Calculated properties

We ran r2SCAN on Ba3UN4 in Fmm2 and found that its formation energy from the elements is -1.10 eV per atom.
When C₇H₇NS₄W in P1̄, #2 is calculated with r²SCAN+rVV10, the formation energy from the elements is -0.12 eV per atom.